DFT results

Formula & Symmetry & Method & Result \\
\hline
Ga$_3$ZnNi$_2$La$_2$ & Cmmm, #65 & r2SCAN & mean Bader basin volume V$_{Bader}$ of La 22.6 Å^3; mean Bader basin volume V$_{Bader}$ of Ni 16.2 Å^3; mean Bader basin volume V$_{Bader}$ of Zn 16.1 Å^3; mean Bader basin volume V$_{Bader}$ of Ga 21.2 Å^3 \\
Y2Ir5Ga4 & Fmmm & r2SCAN & mean Bader basin volume V$_{Bader}$ of Y 15.7 Å^3; mean Bader basin volume V$_{Bader}$ of Ir 22.6 Å^3; mean Bader basin volume V$_{Bader}$ of Ga 13.4 Å^3 \\
Sn$_3$Rh$_2$MgCa$_2$ & Cm, #8 & r2SCAN & mean Bader basin volume V$_{Bader}$ of Ca 14.4 Å^3; mean Bader basin volume V$_{Bader}$ of Mg 8.1 Å^3; mean Bader basin volume V$_{Bader}$ of Rh 27.5 Å^3; mean Bader basin volume V$_{Bader}$ of Sn 28.3 Å^3 \\
Ru$_4$VSi$_3$ & P4/mmm, #123 & r2SCAN & mean Bader basin volume V$_{Bader}$ of V 8.7 Å^3; mean Bader basin volume V$_{Bader}$ of Ru 15.5 Å^3; mean Bader basin volume V$_{Bader}$ of Si 10.0 Å^3 \\